Simulation summary

compound & case & functional & bilayer binding energy [J/m^2] \\
\hline
Tl2O & sheet, two layers, turned 180°, Tl over Tl & PBE+D3(BJ) & 0.258 \\
BiSbSe2Te & sheet, two layers, turned 180°, Se over Te & PET-MAD-S 1.6+D3(BJ) (machine-learned potential) & 0.334 \\
BiSbSe$_{3}$ & two-dimensional structure, bilayer, parallel stacking, Se above subsurface Se & PBE+D4 & 0.385 \\
titanium disulphide (TiS$_{2}$) & two-dimensional structure, bilayer, 180° twist, S on top of Ti & PBE+D3(BJ) & 0.449 \\